With DFT-r2SCAN, we obtain for GeSe in Pmmn an in-plane electron effective mass of 0.15 m0, a m<sub>e</sub>* (DOS) of 0.62 m0, a CB effective density of states at 300 K of 1.2e+19 per cm³, a CB1–CB2 separation of 0.00 eV, a m<sub>h</sub>* of 0.11 m0 and an intralayer hole effective mass of 0.098 m0.
Calculations on GaSnBrCl4 in C2/m with r²SCAN+rVV10 yield an in-plane electron effective mass of 0.60 m0, a m<sub>e</sub>* (DOS) of 2.7 m0, a CB effective density of states at 300 K of 1.1e+20 per cm³, a CB1–CB2 separation of 0.00 eV, a m<sub>h</sub>* of 1.3 m0 and an intralayer hole effective mass of 1.0 m0.